DFT results

Calculations on ZnSiO3 (C2/m) with MACE-MPA-0 (machine-learned potential) yield a volume of the unit cell (20 atoms) of 197.8 Å³ and a volume per atom of 9.890 Å³. Calculations on L10 CoNi with PBEsol yield a unit-cell volume (Z = 1) of 20.72 Å³. Calculations on Bi4LiS7 (C2/m) with r2SCAN+rVV10 yield a volume of the conventional unit cell (24 atoms) of 575.3 Å³ and a volume per atom of 23.97 Å³. Calculations on Ba3Ge2Zn4 (C2/m) with r2SCAN yield a unit-cell volume (Z = 2) of 501.7 Å³. With PBE, we obtain for BaO6Ru2Sn (P4/mmm) a unit cell volume (10 atoms) of 128.1 Å³. With r2SCAN, we obtain for Ag3HfTe4 (P-43m) a cell volume of 267.3 Å³ and a number of formula units Z of 1. Calculations on cesium zirconium chloride (P-3m1) with PET-OMAD-S (machine-learned potential) yield a unit cell volume (Z = 1) of 270.7 Å³. Calculations on Al3GaN4 (P-43m) with LDA yield a unit cell volume of 84.78 Å³, a number of formula units Z of 1 and a volume per atom of 10.60 Å³.